orthorhombic AsCTa2W [Cmcm]; r2SCAN meta-GGA; calculated band gap 0.00 eV
tetragonal CaGeLi2O4 [I-42m], +1.5% equibiaxial strain in (001); r2SCAN meta-GGA; calculated band gap 4.91 eV